compound & space group & system & theory & surface ionization energy [eV] \\
\hline
triclinic BiNbO$_4$ & - & (0 0 1) slab, O termination above Bi, from the bulk band edges & HSE06 & 7.51 \\
AgBF$_4$ & Pnma & (2 1 0) slab, F termination above F, F and AgBF, from the bulk band edges & r2SCAN & 7.93 \\
BaCo2V2O8 & I41/acd & (101) surface, ending in O (out of CoO2) over CoO (out of CoO2) and O, from the bulk band edges & r2SCAN+U & 6.35 \\
In$_3$Al$_2$P$_3$Sb$_2$ & Cm & (0 1 0) slab, film thickness 8.4 Å & PBEsol & 5.17 \\
Al$_5$As$_3$Sb$_2$ & R3m & (11$\bar{2}$0) slab, film thickness 8.3 Å & LDA & 5.30 \\
Cu3Ti2Ta2O12 & C2/m & (001) surface, ending in 2 O over O, from the bulk band edges & r2SCAN & 7.04 \\
KMgAsO$_4$ & R$\bar{3}$ & (0001) slab & r2SCAN & 5.44 \\
CdSnP$_2$ chalcopyrite & - & (1 0 1) slab, a half layer of P termination above Cd, P and Sn, from the bulk band edges & r2SCAN+rVV10 & 4.89 \\
Mg$_5$ZnO$_6$ & C2/m & (1 1 1) slab, Mg$_2$O$_2$ termination above MgZnO$_2$, from the bulk band edges & HSE06 & 5.97 \\
rosiaite-type CaSb$_2$O$_6$ & - & (0001) slab & r2SCAN & 5.68 \\
PdTiF6 & R-3 & (01-12) surface & r2SCAN & 8.26 \\
TlCdInBr6 & P312 & (11-20) surface, 10.5 Å film & r2SCAN & 7.26 \\